First-principles data

## Cr4OF11 (space group P1)
r2SCAN+U results
m*h (3° off [1−10]): 4.2 m0

## Mn3FeO8 (space group P63mc)
r2SCAN+U results
hole effective mass in the ab plane: 11 m0
effective hole mass along the crystallographic c axis: 25 m0

## YNb2O5N (space group P1)
r²SCAN results
m*h (13° off [110]): 3.0 m0
m*h (18° off [1−10]): 10 m0
hole effective mass at 7° from the normal to the ab plane: 47 m0

## C17H13BF2N2O (space group P-1)
r2SCAN+rVV10 results
hole effective mass at 4 degrees from the crystallographic a direction: 7.9 m0
m*h (21° off [1−1−1]): 21 m0